- Sr2RuGa (space group R3m), -1.5% biaxial strain in the (0001) plane: PBEsol+DMFT electronic heat capacity coefficient γ 11.564 mJ/(mol K²)
- MgSc$_3$Pd$_2$ (space group No. 123): PBEsol+DMFT electronic heat capacity coefficient γ 9.522 mJ/(mol K²)
- Co$_4$NiAg$_3$ (space group No. 65): PBEsol+DMFT electronic heat capacity coefficient γ 266.40 mJ/(mol K²)
- TiTa$_5$C$_3$ (space group No. 146): PBEsol+DMFT electronic heat capacity coefficient γ 9.909 mJ/(mol K²)
- Mn4CP (space group I422): PBEsol+DMFT electronic heat capacity coefficient γ 115.38 mJ/(mol K²)
- Hf$_2$ZrMoN$_2$ (space group No. 38): PBEsol+DMFT electronic heat capacity coefficient γ 8.364 mJ/(mol K²)
- CaCo$_2$Si$_2$ (space group No. 139), +2.4% biaxial strain in (001), no Poisson relaxation: PBEsol+DMFT electronic heat capacity coefficient γ 7.370 mJ/(mol K²)
- SnZrMoSe6 (space group P3m1): PBEsol+DMFT electronic heat capacity coefficient γ 5.490 mJ/(mol K²)
- MoAl (space group Fd-3m): PBEsol+DMFT electronic heat capacity coefficient γ 1.240 mJ/(mol K²)
- Ta3NbAs4O4 (space group P1): PBEsol+DMFT electronic heat capacity coefficient γ 12.97 mJ/(mol K²)
- Zr5TiGa2C2 (space group Amm2): PBEsol+DMFT electronic heat capacity coefficient γ 19.15 mJ/(mol K²)
- SrRh$_2$Ga$_2$ (100) (space group No. 139), 4.3 Å thick: PBEsol+DMFT electronic heat capacity coefficient γ 5.660 mJ/(mol K²)
- TiCo$_7$ (space group No. 225), ε$_{biax}$ = -2.25% in the (001) plane: PBEsol+DMFT electronic heat capacity coefficient γ 45.488 mJ/(mol K²)
- NbO (space group Pm-3m), +2% biaxial strain in the (110) plane: PBEsol+DMFT electronic heat capacity coefficient γ 2.932 mJ/(mol K²); vs measured: unstrained NbO (ordered defect NaCl, Pm-3m): Sommerfeld coefficient = 2.48 mJ/(mol K²)
- V$_5$Ge$_3$ (space group No. 193), uniaxial strain ∥ [1-100]: +1%: PBEsol+DMFT electronic heat capacity coefficient γ 28.872 mJ/(mol K²)
- TiB$_{12}$ (space group No. 225): PBEsol+DMFT electronic heat capacity coefficient γ 4.43 mJ/(mol K²)